First-principles data

MnPd8Cu2 (C2/m)
functional: r²SCAN
unit cell volume (Z = 2): 315.3 Å³

orthorhombic Ag3CuRu2 (#38)
functional: PBEsol
unit cell volume: 177.3 Å³
number of formula units Z: 2

perovskite LuGaO3
functional: r2SCANh
unit-cell volume: 211.8 Å³
number of formula units Z: 4

monoclinic NbTi3C2 (#6)
functional: HSEsol
unit cell volume (6 atoms): 77.81 Å³

tetragonal MgZn3Se4 (#121)
functional: r²SCAN
volume of the unit cell: 377.6 Å³
number of formula units Z: 2

tetragonal CsPb2Br5
functional: rev-vdW-DF2
cell volume: 1078 Å³
number of formula units Z: 4

tetragonal TaCo4Al5 (#123)
functional: HSE06
unit cell volume (10 atoms): 121.7 Å³
volume per atom: 12.17 Å³

monoclinic CoNbO4 (#12)
functional: r2SCAN+U
cell volume (Z = 4): 282.2 Å³

CaDyNi4 (F-43m)
functional: r²SCAN
volume of the unit cell (24 atoms): 355.9 Å³

monoclinic AsTe2 (#12)
functional: rev-vdW-DF2
unit cell volume: 347.8 Å³
number of formula units Z: 4

PdGa (P213)
functional: vdW-DF3-opt2
cell volume V: 119.5 Å³
number of atoms in the cell: 8
volume per atom: 14.94 Å³

CuPt-ordered In0.5Ga0.5Sb (#160)
functional: PBE
conventional cell volume (hexagonal axes): 399.3 Å³
number of atoms in the cell: 12
volume per atom: 33.27 Å³